[r2SCAN meta-GGA] ScSe (space group No. 194): imaginary part of the dielectric constant due to interband transitions at 3 eV = 2.1, imaginary part of the dielectric constant due to interband transitions at 5 eV = 7.3
[r2SCAN meta-GGA] HfNiP (space group No. 194): imaginary part of the dielectric constant due to interband transitions at 0.5 eV = 19, imaginary part of the dielectric constant due to interband transitions at 0.75 eV = 13, imaginary part of the dielectric constant due to interband transitions at 1 eV = 11, imaginary part of the dielectric constant due to interband transitions at 1.25 eV = 17, imaginary part of the dielectric constant due to interband transitions at 1.5 eV = 19, imaginary part of the dielectric constant due to interband transitions at 2 eV = 13
[r2SCAN meta-GGA] NbRuRhPd (space group No. 47): imaginary part of the dielectric constant due to interband transitions at 3 eV = 31, imaginary part of the dielectric constant due to interband transitions at 5 eV = 7.9
[r2SCAN meta-GGA] GeP2 (space group No. 205): imaginary part of the dielectric constant due to interband transitions at 3 eV = 23, imaginary part of the dielectric constant due to interband transitions at 5 eV = 16
[r2SCAN meta-GGA] TaNb6W (space group Amm2): imaginary part of the dielectric constant due to interband transitions at 3 eV = 20, imaginary part of the dielectric constant due to interband transitions at 5 eV = 24
[r2SCAN meta-GGA] LaAsS (space group No. 139): imaginary part of the dielectric constant due to interband transitions at 3 eV = 2.9, imaginary part of the dielectric constant due to interband transitions at 5 eV = 8.8
[r2SCAN meta-GGA] Sc6Pd5Ag (space group Immm): imaginary part of the dielectric constant due to interband transitions at 3 eV = 5.5, imaginary part of the dielectric constant due to interband transitions at 5 eV = 13
[r2SCAN meta-GGA] PdPt3Zn7 (space group No. 63): imaginary part of the dielectric constant due to interband transitions at 0.5 eV = 103, imaginary part of the dielectric constant due to interband transitions at 0.75 eV = 66, imaginary part of the dielectric constant due to interband transitions at 1 eV = 38, imaginary part of the dielectric constant due to interband transitions at 1.25 eV = 25, imaginary part of the dielectric constant due to interband transitions at 1.5 eV = 16, imaginary part of the dielectric constant due to interband transitions at 2 eV = 12